{"compound": "AgBiFe2O6(O2)", "space_group": "P1", "method": "r2SCAN+U", "shortest O–O distance [Å]": 1.29, "Fe–O nearest-neighbor distance [Å]": 1.82, "Ag–O nearest-neighbor distance [Å]": 2.02, "Bi–O nearest-neighbor distance [Å]": 2.17}
{"compound": "C12H8AgAsF6N4S", "space_group": "#2", "method": "r2SCAN+rVV10", "electric field gradient V_zz at S [×10²¹ V/m²]": 15.0, "sulfur electric field gradient (EFG) asymmetry parameter": 0.43, "absolute value of the nuclear quadrupole coupling constant of sulfur [MHz]": 25.2, "highest zero-field quadrupole resonance frequency of the S nuclei [MHz]": 13.0}
{"compound": "Ni(C2H8N2)(C2O4)", "space_group": "#12", "method": "r2SCAN+rVV10", "mass density [g/cm^3]": 2.19}
{"compound": "MnAl2", "space_group": "P4/mmm", "method": "DFT-PBEsol", "lattice constant a [Å]": 4.205, "length of lattice vector c [Å]": 2.645, "mass density [g/cm^3]": 3.867, "avg. NN distance r_NN [Å]": 2.484}
{"compound": "SnTaTi2", "space_group": "#131", "method": "DFT-PBEsol", "average volume per atom [Å^3/atom]": 17.7}
{"compound": "AsSSe", "space_group": "#12", "method": "r2SCAN+rVV10", "effective mass m_n* for electrons 7° away from the a axis [m0]": 0.17, "electron effective mass in a direction tilted 7 degrees from the perpendicular to the ab plane [m0]": 0.77, "electron effective mass along the b axis [m0]": 1.5}
{"compound": "LaYSc2Au4In4", "space_group": "C2/m", "method": "DFT-PBEsol", "elastic Debye temperature θ_D [K]": 211.3}
{"compound": "La2Pd4P3", "space_group": "I-4m2", "method": "DFT-r2SCAN", "elastic stiffness C11 [GPa]": 209, "elastic stiffness C12 [GPa]": 82.9, "elastic stiffness C13 [GPa]": 86.5, "elastic stiffness C33 [GPa]": 214, "elastic stiffness C44 [GPa]": 43.3, "elastic stiffness C66 [GPa]": 42.0}
{"compound": "Cs2MnWN4", "space_group": "Cm", "system": "(11-3) surface", "method": "DFT-r2SCAN", "surface formation energy [J m⁻²]": 0.49}
{"compound": "AgBr7Cs2", "space_group": "#139", "method": "r2SCAN+rVV10", "hole effective mass in the ab plane [m0]": 0.080, "hole effective mass along [001] [m0]": 0.59}
{"compound": "rhombohedral CaPtF6(01-12)/hexagonal MoSe2(0001)", "method": "r2SCAN+rVV10", "work of interfacial separation [J m⁻²]": 0.269, "smallest cross-interface atomic separation [Å]": 3.00, "dipole potential step across the interface [eV]": 0.243}
{"compound": "BaIO6Tl", "space_group": "#149", "method": "DFT (LDA)", "mean electronic dielectric constant ε_∞": 3.795, "n_avg (long-wavelength limit, mean over directions)": 1.948}
{"compound": "CuFeNiRh", "space_group": "#216", "method": "DFT-r2SCAN", "elastic stiffness C11 [GPa]": 241, "elastic stiffness C12 [GPa]": 187, "elastic stiffness C44 [GPa]": 127}
{"compound": "AsAuNa2", "space_group": "#63", "method": "r2SCAN + spin-orbit coupling", "remark": "The undoped crystal's own electrons and holes change the coefficient by 10 μV/K or more up to 10¹⁹ per cm³ at 600 K and up to 10¹⁹ at 900 K, and the second set's often at heavier doping and lower temperature too. Those values, of which some even have their sign reversed, hang on the gap, and on giving electrons and holes the same relaxation time. r2SCAN usually makes a gap too narrow. HSE06 gives these bands a gap of 0.69 eV", "intrinsic σ/τ along the a axis at 300 K [×10¹⁸ per Ω m s]": 0.00020, "intrinsic σ/τ along the a axis at 600 K [×10¹⁸ per Ω m s]": 0.043, "intrinsic σ/τ along the a axis at 900 K [×10¹⁸ per Ω m s]": 0.30, "undoped conductivity σ along lattice vector b divided by scattering time τ at 300 K [×10¹⁸ per Ω m s]": 0.00017, "undoped conductivity σ along lattice vector b divided by scattering time τ at 600 K [×10¹⁸ per Ω m s]": 0.038, "undoped conductivity σ along lattice vector b divided by scattering time τ at 900 K [×10¹⁸ per Ω m s]": 0.30}
{"compound": "BiO8P2Y", "space_group": "#119", "system": "at 300 K", "method": "DFT-r2SCAN", "median mean free path Λ of thermal energy carriers [nm]": 34, "median group velocity of heat-carrying phonons [km/s]": 3.0, "median phonon lifetime (heat-carrying modes) [ps]": 11}
{"compound": "Fe2SiV(111) slab", "space_group": "#225", "system": "outermost layer a half layer of V, subsurface Fe", "method": "DFT-r2SCAN", "E_vac − E_F [eV]": 3.60}